First-principles data

At the r2SCAN+rVV10 level, C20H30Cl2O2P2Pt in P-1 shows an electron density of states mass of 6.1 m_e, an effective density of conduction states at 300 K of 3.8e+20 per cm³, a distance to the next conduction band of 0.36 eV, a hole mass of 12 m_e, a hole density of states mass of 12 m_e and an effective density of valence states at 300 K of 1e+21 per cm³. At the r2SCAN+U+rVV10 level, KCoI3 in P63/mmc shows an electron density of states mass of 7.0 m_e, an effective density of conduction states at 300 K of 4.7e+20 per cm³, a distance to the next conduction band of its spin of 0.00 eV, a hole mass of 1.1 m_e, a hole density of states mass of 1.1 m_e and an effective density of valence states at 300 K of 2.7e+19 per cm³. At the r2SCAN+U level, MnTiO4 in P2/c shows an electron density of states mass of 10 m_e, an effective density of conduction states at 300 K of 8e+20 per cm³, a distance to the next conduction band of its spin of 0.00 eV, a hole mass of 3.4 m_e, a hole density of states mass of 5.9 m_e and an effective density of valence states at 300 K of 3.6e+20 per cm³. At the r2SCAN meta-GGA level, β-silver metavanadate in Cm shows an electron density of states mass of 6.5 m_e, an effective density of conduction states at 300 K of 4.1e+20 per cm³, a distance to the next conduction band of 0.02 eV, a hole mass of 7.5 m_e, a hole density of states mass of 13 m_e and an effective density of valence states at 300 K of 1.2e+21 per cm³. According to r2SCAN+rVV10, H2TeCl6 in C2/c has an electron density of states mass of 4.6 m_e, an effective density of conduction states at 300 K of 2.5e+20 per cm³, a distance to the next conduction band of 0.00 eV, a hole mass of 2.7 m_e, a hole density of states mass of 3.2 m_e and an effective density of valence states at 300 K of 1.4e+20 per cm³. At the r2SCAN+U+rVV10 level, CsRbV2Cl8 in R-3 shows an electron density of states mass of 11 m_e, an effective density of conduction states at 300 K of 8.9e+20 per cm³, a distance to the next conduction band of its spin of 0.00 eV, a distance to the conduction bottom of the other spin of 0.89 eV, a hole mass of 13 m_e and a hole density of states mass of 10 m_e. At the r2SCAN+rVV10 level, BaPa2S6 in P-31m shows an electron density of states mass of 6.4 m_e, an effective density of conduction states at 300 K of 4.1e+20 per cm³, a distance to the next conduction band of 0.00 eV, a hole mass of 0.92 m_e, a hole density of states mass of 0.90 m_e and an effective density of valence states at 300 K of 2.1e+19 per cm³. According to r2SCAN meta-GGA, Rb3IrO4 in I4/mmm has an electron density of states mass of 2.0 m_e, an effective density of conduction states at 300 K of 6.9e+19 per cm³, a distance to the next conduction band of its spin of 0.43 eV, a hole mass of 17 m_e, a hole density of states mass of 21 m_e and an effective density of valence states at 300 K of 2.4e+21 per cm³.